* As4 Hf1 Ni3 Pd1 Ti2 (space group Pm, monoclinic): DFT-r2SCAN C11 208 GPa, C12 107 GPa, C13 96.8 GPa, C22 225 GPa, C23 110 GPa, C33 266 GPa